## CsPbF3(110) [Pm-3m] with a Pb2ZrTiO6(100) [I4mm] [perovskite (110)] overlayer
r²SCAN+rVV10 with HSE06 band edges results
valence band step from CsPbF3 to Pb2ZrTiO6: -0.38 eV

## ZrC(100) [Fm-3m]/PrOCl(001) [P4/nmm] junction
r²SCAN+rVV10 results
remark: this method failed a lab check: work of separation
work of separation W_sep: 0.37 J/m2

## chalcopyrite LiGaTe2
r²SCAN's bands fitted to HSE06's (with spin-orbit coupling) results
electronic band gap used (HSE06 hybrid functional, spin-orbit effects included): 2.24 eV

## Co4Ni [Immm]
DFT (r2SCAN) results
calculated E_g: 0.00 eV

## ZrV2Se4 [Cm]
DFT (r2SCAN) results
electron effective mass m_n* (density of states): 1.7 m_0
300 K effective density of conduction-band states N_C: 5.4e+19 cm⁻³
energy separation to the next conduction band of the same spin: 0.57 eV
hole effective mass m_p*: 3.0 m_0
density of states effective mass of holes: 4.1 m_0
effective density of states in the valence band at 300 K: 2.1e+20 cm⁻³

## CsSrPdF6 [Imma]
DFT (r2SCAN) results
energy above the ground-state hull: 41 meV atom⁻¹
cohesive energy of the solid: 4.11 eV per atom
theoretical density: 4.44 g/cm^3

## Na2ZnGeO4 [Pc]
DFT (r2SCAN) results
average phonon frequency of the Na atoms: 208 1/cm
average phonon frequency of the Zn atoms: 187 1/cm
average phonon frequency of the Ge atoms: 296 1/cm
average phonon frequency of the O atoms: 447 1/cm

## half-Heusler ScPtBi
DFT (r2SCAN) results
remark: without scattering by electrons
phononic thermal conductivity κ_ph parallel to the crystallographic a axis at 300 K from the BTE at the r2SCAN level: 12.04 W/(m K)
b-axis lattice thermal conductivity at 300 K from the Boltzmann transport equation with r2SCAN: 12.04 W/(m K)
lattice thermal conductivity along the c axis at 300 K (BTE, r2SCAN): 12.04 W/(m K)
lattice contribution to the thermal conductivity at 300 K (directional average, single isotope per element, r2SCAN + BTE): 12.08 W/(m K)
max. principal κ_L (300 K, BTE, r2SCAN): 12.04 W/(m K)

## BaGe(AsO4)2 [C2/m]
hybrid DFT (HSE06) results
average volume per atom: 14.2 Å³/atom

## Y2In [Pnma], (013) surface
DFT (r2SCAN) results
workfunction: 3.50 eV

## Li8GdO6 [R-3]
DFT (r2SCAN) results
ρλ along the worst axis: 43.0 ×10⁻¹⁶ Ω m²
spin polarization of the current: 100 %

## Sr2RhSi [Amm2]
DFT (r2SCAN) results
imaginary part of the interband dielectric function at 3 eV: 6.2
imaginary part of the interband dielectric function at 5 eV: 4.1

## Y6SeO12 [R-3], Y vacancy defect, in equilibrium with the phases into which the crystal would decompose
r²SCAN with HSE06 band edges results
ΔH_f (E_F = E_VBM + E_g/2): 4.28 eV

## CaCl2·6H2O [P321]
r²SCAN+rVV10 results
F_vib(50 K): 200 meV atom⁻¹
F_vib(100 K): 198 meV atom⁻¹
F_vib(200 K): 191 meV atom⁻¹
F_vib(298 K): 178 meV atom⁻¹
F_vib(600 K): 111 meV atom⁻¹
F_vib(1000 K): -19 meV atom⁻¹

## P42/mnm SnO2(101) on R-3m LiRhO2(10-14)
r²SCAN+rVV10 results
work of separation W_sep: 1.74 J/m2
minimum distance across the interface d_min: 1.86 Å
interface dipole potential: 1.67 eV

## Ca2In [Pnma]
DFT (r2SCAN) results
plasma frequency ω_p: 1.89 eV
root-mean-square Fermi velocity: 2.66 ×10⁵ m/s
ρλ: 41.9 ×10⁻¹⁶ Ω m²
lowest free-carrier plasma energy: 1.56 eV
largest principal value of ω_p: 2.14 eV
ρλ product along the best axis: 35.4 ×10⁻¹⁶ Ω m²

## Al5As3Se3 [Pmm2]
MS1 results
directional harmonic mean hole mass ⟨1/m_h*⟩⁻¹: 1.044 m_0

## ZrCu3Al2 [P6/mmm]
DFT (r2SCAN) results
σ_abs/V for a small spherical nanoparticle in water at λ = 400–700 nm: 19 μm²/μm³
σ_abs/V for a small spherical nanoparticle in water at λ = 700–1350 nm: 6.4 μm²/μm³

## ScCl [R-3m]
DFT (r2SCAN) results
mean-field critical temperature: 571 K
Weiss temperature: 571 K
spin-wave bandwidth: 642 meV

## Pd12Au3Sb [P4/mmm]
DFT (r2SCAN) results
theoretical density: 13.16 g/cm^3
signed distance to the hull of all other phases (positive above): 17 meV atom⁻¹
cohesive energy of the solid: 4.02 eV per atom
density of states at the Fermi energy: 0.98 per eV per atom

## AgSn2 [Fm-3m], -0.8% biaxial strain in the (111) plane
DFT (r2SCAN) results
min. optical phonon freq. at Γ (imag. as negative): 75.73 1/cm

## In2AlP3 [P-3m1], -3% biaxial strain in the (0001) plane
DFT-PBEsol results
bulk resistivity at room temperature: 37.5 μΩ cm

## Tb2Co(SO4)2(TeO3)2 [P-1]
hybrid DFT (HSE06) results
remark: 4f levels left out
calculated E_g: 4.73 eV

## CaNi3PdB [P6/mmm]
DFT (r2SCAN) results
ρλ along the worst axis: 18.1 ×10⁻¹⁶ Ω m²

## YMnAl [Pnma]
DFT (r2SCAN) results
PDOS(E_F) of yttrium 4d orbitals per eV per atom of Y: 0.40
PDOS(E_F) of manganese 3d orbitals per eV per atom of Mn: 0.26
PDOS(E_F) of aluminum 3p orbitals per eV per atom of Al: 0.23

## Ca3Mn2Si4O14 [C2/c]
r²SCAN+U results
energy of the lowest non-altermagnetic order relative to the lowest altermagnetic order: -15.0 meV per magnetic atom

## Ti4Zn3In [P4/mmm]
DFT (r2SCAN) results
occupation n_5p per In atom: 3.0
normalized first moment of the occupied In 5p projected density of states about E_F: -2.86 eV

## Mn2Co3Ge [Cmmm]
DFT (r2SCAN) results
occupation n_3d per Mn atom: 5.7
normalized first moment of the occupied Mn 3d projected density of states about E_F: -2.18 eV
occupation n_3d per Co atom: 7.9
normalized first moment of the occupied Co 3d projected density of states about E_F: -1.82 eV
occupation n_4s per Ge atom: 1.4
normalized first moment of the occupied Ge 4s projected density of states about E_F: -9.72 eV

## MgIn2N2 [R-3m], at 600 K
DFT (r2SCAN) results
50% quantile of the κ_L-weighted phonon frequency distribution: 69 1/cm
90% quantile of the κ_L-weighted phonon frequency distribution: 159 1/cm

## FeAsO2Cl [P21/m]
r²SCAN+U results
Bader volume averaged over Fe sites: 10.7 Å³
Bader volume averaged over As sites: 14.8 Å³
Bader volume averaged over O sites: 12.3 Å³
Bader volume averaged over Cl sites: 25.7 Å³

## a-Si19Sb20Se39.6S21.4 (at.%)
r²SCAN+D3 results
remark: a learned potential made the glass
formation energy: -0.357 eV per atom

## Cu2AuPS4 [I-42m]
DFT (r2SCAN) results
band center ε_3p − E_VBM of occupied S states: -4.51 eV